DFT results

With r2SCAN meta-GGA, we obtain for the (111) surface of Fe2Ni5Ga (Fmmm) a surface energy of 2.3 J/m2. Calculations on the 193Ir Mössbauer spectrum of In2AuIrMg2Li2 (P-4m2, #115) with r2SCAN meta-GGA yield an isomer shift against Ir metal (Ir) of -0.06 mm/s. Calculations on a small electron polaron in Ag2VO6As (P-1, #2) with r2SCAN meta-GGA yield a trapping energy of 0.31 eV, a level below conduction band of 0.83 eV, a distortion energy of 0.52 eV and a hopping barrier of 0.09 eV. Calculations on ScAgBaS3 (P21/m, #11) (at 300 kelvin) with r2SCAN meta-GGA yield a cubic forces at classical thermal displacements percent of harmonic of 20, a four phonon percent of heat carrying phonons scattering of 16 and a tunnelling percent of conductivity of 14. With r2SCAN meta-GGA, we obtain for CuBa4Sb3O12 (Im-3m, #229) a density of 6.90 g/cm³. Calculations on FePdMg2N (P4/mmm) with PBEsol+SOC yield a density of states within about 0.2 eV of the Fermi level of 0.481 states/eV per atom, a largest spin moment on one atom of 0.167 μB and a largest orbital moment on one atom, in size of 0.006 μB. With r2SCAN meta-GGA, we obtain for a (10-10)-oriented InZnGd surface (P63/mmc, #194) (terminated by ZnIn over 2 Gd) a surface energy of 1.4 J/m2. Calculations on MoCrS4 (P-6m2, #187) with r²SCAN+rVV10 yield an electrons per atom (filled shells, Cr 3d) of 5.0, a band centre from the Fermi level (filled shells, Cr 3d) of -2.88 eV, an electrons per atom (filled shells, Mo 4d) of 5.1, a band centre from the Fermi level (filled shells, Mo 4d) of -3.44 eV, an electrons per atom (filled shells, S 3p) of 4.3 and a band centre from the Fermi level (filled shells, S 3p) of -3.63 eV.